DFT results

We ran LDA on CsPCl6 [R-3] and found that its depth of absorption at 30.4 nm by TDDFT is 197.4 nm, its depth of absorption at 58.4 nm by TDDFT is 10.0 nm, its reflectance at 30.4 nm by TDDFT is 0.43 %, its reflectance at 58.4 nm by TDDFT is 11.6 % and its depth of absorption at 30.4 nm over that at 58.4 nm is 19.8.
We ran r²SCAN on NiB [#63] and found that its density of states within about 0.2 eV of the Fermi level is 0.268 states/eV per atom, its mean Fermi velocity is 4.806 10⁵ m/s, its Drude plasma energy (mean over directions) is 5.078 eV and its resistivity times mean free path, ρλ (mean over directions) is 10.93 10⁻¹⁶ Ω m².